CuSbTe2 (Pnma) / HSE06+D3 / cell volume (Z = 4) 432.8 Å³ / volume per atom 27.05 Å³
silver fluoride (AgF) (P63/mmc, no. 194) / r2SCAN+rVV10 / volume of the unit cell (Z = 2) 55.04 Å³